Computed values

MgHfTi [#129] by r2SCAN meta-GGA => E_above_hull 55 meV/atom, atomization energy per atom 4.21 eV per atom, Fermi-level density of states 0.67 per eV per atom, γ_bare 4.71 mJ/(mol K²), mass density 6.70 g/cm3, ΔHf (incl. SOC) 0.044 eV per atom
Mg2Ta2Ir3 [#166] by r2SCAN meta-GGA => E_above_hull 50 meV/atom, atomization energy per atom 6.37 eV per atom, Fermi-level density of states 0.31 per eV per atom, γ_bare 5.18 mJ/(mol K²), mass density 13.31 g/cm3, ΔHf (incl. SOC) -0.563 eV per atom
MnNi4Pt7 [#2] by r2SCAN meta-GGA => E_above_hull 67 meV/atom, atomization energy per atom 5.33 eV per atom, Fermi-level density of states 0.89 per eV per atom, γ_bare 25.3 mJ/(mol K²), mass density 16.54 g/cm3, ΔHf (incl. SOC) -0.184 eV per atom
Hf2NiIr3Si4 [#115] by r2SCAN meta-GGA => E_above_hull 81 meV/atom, atomization energy per atom 6.61 eV per atom, Fermi-level density of states 0.45 per eV per atom, γ_bare 10.7 mJ/(mol K²), mass density 12.18 g/cm3, ΔHf (incl. SOC) -0.870 eV per atom
Sr4SnBi [#123] by r2SCAN meta-GGA => E_above_hull 43 meV/atom, atomization energy per atom 2.94 eV per atom, Fermi-level density of states 0.42 per eV per atom, γ_bare 5.94 mJ/(mol K²), mass density 4.43 g/cm3, ΔHf (incl. SOC) -0.805 eV per atom
La2Si [P-62m] by r2SCAN meta-GGA => E_above_hull 6 meV/atom, atomization energy per atom 4.77 eV per atom, Fermi-level density of states 0.84 per eV per atom, γ_bare 5.91 mJ/(mol K²), mass density 5.75 g/cm3
GeSe [R-3m] by r2SCAN+rVV10 => E_above_hull 0.0 meV/atom, atomization energy per atom 3.62 eV per atom, Fermi-level density of states 0.03 per eV per atom, γ_bare 0.12 mJ/(mol K²), mass density 5.28 g/cm3; vs measured: GeSe (Pnma): cohesive energy 642 kJ/mol (heats of formation); GeSe (orthorhombic, Pnma): density 5.529 g/cm³
Ca3Y4S8 [#12] by r2SCAN meta-GGA => E_above_hull 21 meV/atom, atomization energy per atom 5.48 eV per atom, Fermi-level density of states 0.23 per eV per atom, γ_bare 8.2 mJ/(mol K²), mass density 3.49 g/cm3